DFT results

[r2SCAN+SOC] LaIrGe2Si (I4mm): volume of the conventional unit cell (Z = 2) = 193.4 Å³
[optB86b-vdW] C15b ZrNi5: volume of the conventional unit cell = 294.2 Å³, number of atoms in the cell = 24, volume per atom = 12.26 Å³
[r²SCAN] Cu6 La1 Pd6 (No. 71): volume of the conventional unit cell = 379.1 Å³, number of atoms in the cell = 26
[r²SCAN] ordered Cd0.75Hg0.25S (No. 156): volume of the conventional unit cell (8 atoms) = 205.2 Å³, volume per atom = 25.65 Å³
[rVV10] Al3 Ru1 (No. 223): volume of the conventional unit cell (Z = 2) = 119.0 Å³
[r2SCAN+rVV10] Li1 Pa2 Rb2 Se6 (No. 12): volume of the conventional unit cell (22 atoms) = 713.7 Å³
[r²SCAN] Ge6 Ru6 Ti1 (No. 191): volume of the conventional unit cell = 198.5 Å³, number of formula units Z = 1
[PBEsol] Au1 Ca2 Sb1 (No. 139): volume of the conventional unit cell = 202.6 Å³, number of atoms in the cell = 8
[SevenNet-l3i5 (machine-learned potential)] Ag1 Al1 Mg2 (No. 194): volume of the conventional unit cell (Z = 2) = 158.6 Å³
[PET-OMat-S (machine-learned potential)] zinc(II) sulfide (ZnS) (No. 194): volume of the conventional unit cell = 67.45 Å³, number of atoms in the cell = 4
[r²SCAN] O6 Si1 Sn1 Ti1 (No. 1): volume of the conventional unit cell (Z = 1) = 131.3 Å³
[r2SCAN+SOC] Al3 In3 Y2 (No. 47): volume of the conventional unit cell = 174.2 Å³, number of formula units Z = 1, volume per atom = 21.78 Å³
[PBEsol] C4 N4 Nb7 Ta1 (No. 5): volume of the conventional unit cell = 350.2 Å³, number of formula units Z = 2, volume per atom = 10.94 Å³
[r²SCAN] Co4 Mo1 Pt1 (No. 216) (remark: doubtful): volume of the conventional unit cell = 294.4 Å³, number of atoms in the cell = 24
[r²SCAN] Br1 Cu1 S4 Zn4 (No. 198): volume of the conventional unit cell = 808.8 Å³, number of formula units Z = 4, volume per atom = 20.22 Å³
[GFN1-xTB (tight binding)] Ge1 Si5 (No. 155): volume of the conventional unit cell (hexagonal axes, Z = 6) = 805.8 Å³
[PBE] Mg3 Ru2 (No. 213): volume of the conventional unit cell (Z = 4) = 335.8 Å³
[PBEsol] Rh2 Sb2 Sr1 (No. 154): volume of the conventional unit cell = 359.1 Å³, number of formula units Z = 3, volume per atom = 23.94 Å³
[r²SCAN] titanium iodate (Ti(IO3)4) (No. 2): volume of the conventional unit cell (Z = 1) = 260.4 Å³
[MACE-MPA-0 (machine-learned potential)] TiRu2IrO8 (P2/m): volume of the conventional unit cell (Z = 1) = 131.6 Å³
[r2SCAN+rVV10] Mg1 O4 Sn1 Zr1 (No. 7): volume of the conventional unit cell (Z = 8) = 756.0 Å³
[PET-OMAD-S (machine-learned potential)] alpha-elemental tin (No. 227): volume of the conventional unit cell (8 atoms) = 278.3 Å³
[PBEsol] Ba1 Bi2 Ca2 S1 Sr1 (No. 42): volume of the conventional unit cell = 956.5 Å³, number of formula units Z = 4
[HSE12] Al4 Cu1 Ir1 Ta4 (No. 38): volume of the conventional unit cell = 311.4 Å³, number of formula units Z = 2, volume per atom = 15.57 Å³